First-principles data

According to DFT-r2SCAN, SrCaAl2 (space group Cmcm) has an optical absorption per unit volume of a small spherical particle in water between 400 and 700 nm of 31 μm²/μm³ and an optical absorption per unit volume of a small spherical particle in water between 700 and 1350 nm of 6.6 μm²/μm³.
At the DFT-r2SCAN level, cubic Pd₃CrS₄ (space group P4̄3m) shows an optical absorption per unit volume of a small spherical particle in water between 400 and 700 nm of 19 μm²/μm³ and an optical absorption per unit volume of a small spherical particle in water between 700 and 1350 nm of 7.6 μm²/μm³.
At the DFT-r2SCAN level, ZnZr6N4 (space group Cmcm) shows an optical absorption per unit volume of a small spherical particle in water between 400 and 700 nm of 19 μm²/μm³ and an optical absorption per unit volume of a small spherical particle in water between 700 and 1350 nm of 4.8 μm²/μm³.
At the DFT-r2SCAN level, Ni3InSn5 (space group P6/mmm) shows an optical absorption per unit volume of a small spherical particle in water between 400 and 700 nm of 14 μm²/μm³ and an optical absorption per unit volume of a small spherical particle in water between 700 and 1350 nm of 3.1 μm²/μm³.
At the r2SCAN+rVV10 level, orthorhombic ZnGaSnSb₃ (space group Imm2) shows an optical absorption per unit volume of a small spherical particle in water between 400 and 700 nm of 7.3 μm²/μm³ and an optical absorption per unit volume of a small spherical particle in water between 700 and 1350 nm of 2.5 μm²/μm³.
According to DFT-r2SCAN, hexagonal ScZrAu₂Ga₂ (space group P6̄m2) has an optical absorption per unit volume of a small spherical particle in water between 400 and 700 nm of 14 μm²/μm³ and an optical absorption per unit volume of a small spherical particle in water between 700 and 1350 nm of 4.9 μm²/μm³.
According to DFT-r2SCAN, cubic Fe₃Ge (space group Fm3̄m) has an optical absorption per unit volume of a small spherical particle in water between 400 and 700 nm of 17 μm²/μm³ and an optical absorption per unit volume of a small spherical particle in water between 700 and 1350 nm of 6.4 μm²/μm³.
According to DFT-r2SCAN, orthorhombic Cu₂Au₇Al₂ (space group Immm) has an optical absorption per unit volume of a small spherical particle in water between 400 and 700 nm of 23 μm²/μm³ and an optical absorption per unit volume of a small spherical particle in water between 700 and 1350 nm of 3.0 μm²/μm³.
According to DFT-r2SCAN, Ti3Al2O (space group P4132) has an optical absorption per unit volume of a small spherical particle in water between 400 and 700 nm of 15 μm²/μm³ and an optical absorption per unit volume of a small spherical particle in water between 700 and 1350 nm of 5.3 μm²/μm³.
According to DFT-r2SCAN, monoclinic AgAu₅Sn₆ (space group C2/m) has an optical absorption per unit volume of a small spherical particle in water between 400 and 700 nm of 11 μm²/μm³ and an optical absorption per unit volume of a small spherical particle in water between 700 and 1350 nm of 1.4 μm²/μm³.
According to DFT-r2SCAN, monoclinic CaNiIn (space group C2/m) has an optical absorption per unit volume of a small spherical particle in water between 400 and 700 nm of 22 μm²/μm³ and an optical absorption per unit volume of a small spherical particle in water between 700 and 1350 nm of 5.6 μm²/μm³.
According to DFT-r2SCAN, hexagonal Hf₂ZrB₆ (space group P6/mmm) has an optical absorption per unit volume of a small spherical particle in water between 400 and 700 nm of 13 μm²/μm³ and an optical absorption per unit volume of a small spherical particle in water between 700 and 1350 nm of 4.8 μm²/μm³.
At the DFT-r2SCAN level, monoclinic LaMg₃Sn₂ (space group C2/m) shows an optical absorption per unit volume of a small spherical particle in water between 400 and 700 nm of 12 μm²/μm³ and an optical absorption per unit volume of a small spherical particle in water between 700 and 1350 nm of 5.0 μm²/μm³.
At the DFT-r2SCAN level, monoclinic La₃Ni₂Ga₄ (space group C2/m) shows an optical absorption per unit volume of a small spherical particle in water between 400 and 700 nm of 15 μm²/μm³ and an optical absorption per unit volume of a small spherical particle in water between 700 and 1350 nm of 4.9 μm²/μm³.
At the DFT-r2SCAN level, tetragonal LaTiIr (space group P4/nmm) shows an optical absorption per unit volume of a small spherical particle in water between 400 and 700 nm of 14 μm²/μm³ and an optical absorption per unit volume of a small spherical particle in water between 700 and 1350 nm of 6.0 μm²/μm³.
According to DFT-r2SCAN, orthorhombic HfNb₈B₁₂ (space group Immm) has an optical absorption per unit volume of a small spherical particle in water between 400 and 700 nm of 13 μm²/μm³ and an optical absorption per unit volume of a small spherical particle in water between 700 and 1350 nm of 5.5 μm²/μm³.
At the DFT-r2SCAN level, anti-ThCr2Si2-type Er₂BiO₂ shows an optical absorption per unit volume of a small spherical particle in water between 400 and 700 nm of 29 μm²/μm³ and an optical absorption per unit volume of a small spherical particle in water between 700 and 1350 nm of 2.3 μm²/μm³.
According to DFT-r2SCAN, tetragonal GaSnS₂ (space group I4/mcm) has an optical absorption per unit volume of a small spherical particle in water between 400 and 700 nm of 16 μm²/μm³ and an optical absorption per unit volume of a small spherical particle in water between 700 and 1350 nm of 6.6 μm²/μm³.
According to DFT-r2SCAN, tetragonal Sr₂AgAu₃Al₄ (space group P4̄m2) has an optical absorption per unit volume of a small spherical particle in water between 400 and 700 nm of 25 μm²/μm³ and an optical absorption per unit volume of a small spherical particle in water between 700 and 1350 nm of 4.9 μm²/μm³.
According to DFT-r2SCAN, Y2Rh6P (space group Fm-3m) has an optical absorption per unit volume of a small spherical particle in water between 400 and 700 nm of 15 μm²/μm³ and an optical absorption per unit volume of a small spherical particle in water between 700 and 1350 nm of 5.5 μm²/μm³.
According to DFT-r2SCAN, TaVMo2 (space group P4/mmm) has an optical absorption per unit volume of a small spherical particle in water between 400 and 700 nm of 11 μm²/μm³ and an optical absorption per unit volume of a small spherical particle in water between 700 and 1350 nm of 4.2 μm²/μm³.
According to DFT-r2SCAN, monoclinic Zr₄Ni₂In₅ (space group P2/m) has an optical absorption per unit volume of a small spherical particle in water between 400 and 700 nm of 13 μm²/μm³ and an optical absorption per unit volume of a small spherical particle in water between 700 and 1350 nm of 4.4 μm²/μm³.
According to DFT-r2SCAN, trigonal YScCTe (space group P3̄m1) has an optical absorption per unit volume of a small spherical particle in water between 400 and 700 nm of 13 μm²/μm³ and an optical absorption per unit volume of a small spherical particle in water between 700 and 1350 nm of 4.1 μm²/μm³.
At the r2SCAN+rVV10 level, BaRu2Sb2 (space group I4/mmm) shows an optical absorption per unit volume of a small spherical particle in water between 400 and 700 nm of 19 μm²/μm³ and an optical absorption per unit volume of a small spherical particle in water between 700 and 1350 nm of 6.7 μm²/μm³.
According to DFT-r2SCAN, orthorhombic Ni₂Al (space group Pnma) has an optical absorption per unit volume of a small spherical particle in water between 400 and 700 nm of 25 μm²/μm³ and an optical absorption per unit volume of a small spherical particle in water between 700 and 1350 nm of 6.1 μm²/μm³.
At the DFT-r2SCAN level, tetragonal Pt₅Sn₂ (space group P4/mmm) shows an optical absorption per unit volume of a small spherical particle in water between 400 and 700 nm of 13 μm²/μm³ and an optical absorption per unit volume of a small spherical particle in water between 700 and 1350 nm of 2.5 μm²/μm³.
At the DFT-r2SCAN level, tetragonal YMg₂CBi (space group P4/mmm) shows an optical absorption per unit volume of a small spherical particle in water between 400 and 700 nm of 11 μm²/μm³ and an optical absorption per unit volume of a small spherical particle in water between 700 and 1350 nm of 2.9 μm²/μm³.
At the DFT-r2SCAN level, tetragonal Ca₂AgAu₄Ga₃ (space group P4̄m2) shows an optical absorption per unit volume of a small spherical particle in water between 400 and 700 nm of 31 μm²/μm³ and an optical absorption per unit volume of a small spherical particle in water between 700 and 1350 nm of 3.9 μm²/μm³.
At the DFT-r2SCAN level, tetragonal Sc₂Pt₄GaAl (space group P4/mmm) shows an optical absorption per unit volume of a small spherical particle in water between 400 and 700 nm of 29 μm²/μm³ and an optical absorption per unit volume of a small spherical particle in water between 700 and 1350 nm of 2.8 μm²/μm³.
According to r2SCAN+rVV10, tetragonal Ba₂RuPtP (space group P4/nmm) has an optical absorption per unit volume of a small spherical particle in water between 400 and 700 nm of 13 μm²/μm³ and an optical absorption per unit volume of a small spherical particle in water between 700 and 1350 nm of 9.3 μm²/μm³.
At the DFT-r2SCAN level, orthorhombic HfZrSn₄ (space group Amm2) shows an optical absorption per unit volume of a small spherical particle in water between 400 and 700 nm of 10 μm²/μm³ and an optical absorption per unit volume of a small spherical particle in water between 700 and 1350 nm of 4.0 μm²/μm³.
At the DFT-r2SCAN level, cubic Nb₆MoRh (space group Pm3̄) shows an optical absorption per unit volume of a small spherical particle in water between 400 and 700 nm of 9.9 μm²/μm³ and an optical absorption per unit volume of a small spherical particle in water between 700 and 1350 nm of 2.8 μm²/μm³.